{"formula": "6H-Ba3ZnSb2O9", "case": "300 K", "xc": "r2SCAN", "median free path (heat carriers) [nm]": 4.3, "median speed (heat carriers) [km/s]": 2.2, "median lifetime (heat carriers) [ps]": 2.5}
{"formula": "Na4NpO5", "sg": "I4/m", "case": "at 600 K", "xc": "r2SCAN", "median free path (heat carriers) [nm]": 16, "median speed (heat carriers) [km/s]": 2.8, "median lifetime (heat carriers) [ps]": 5.0}
{"formula": "Mg6MnSe8", "sg": "Fm-3m", "case": "at 600 K", "xc": "r2SCAN", "median free path (heat carriers) [nm]": 11, "median speed (heat carriers) [km/s]": 2.4, "median lifetime (heat carriers) [ps]": 4.2}
{"formula": "luzonite-type InGa3As4", "case": "600 K", "xc": "r2SCAN+rVV10", "median free path (heat carriers) [nm]": 110, "median speed (heat carriers) [km/s]": 2.5, "median lifetime (heat carriers) [ps]": 38}
{"formula": "CuIn5S8", "sg": "C2", "case": "300 K", "xc": "r2SCAN", "median free path (heat carriers) [nm]": 100, "median speed (heat carriers) [km/s]": 2.1, "median lifetime (heat carriers) [ps]": 45}
{"formula": "K2Zr(BO3)2", "sg": "R-3m", "case": "600 K", "xc": "r2SCAN", "median free path (heat carriers) [nm]": 3.9, "median speed (heat carriers) [km/s]": 3.1, "median lifetime (heat carriers) [ps]": 1.3}
{"formula": "MgScInS4", "sg": "Imma", "case": "600 K", "xc": "r2SCAN", "median free path (heat carriers) [nm]": 56, "median speed (heat carriers) [km/s]": 3.1, "median lifetime (heat carriers) [ps]": 17}
{"formula": "MgZn2Se3", "sg": "Cc", "case": "300 K", "xc": "r2SCAN", "median free path (heat carriers) [nm]": 160, "median speed (heat carriers) [km/s]": 2.2, "median lifetime (heat carriers) [ps]": 60}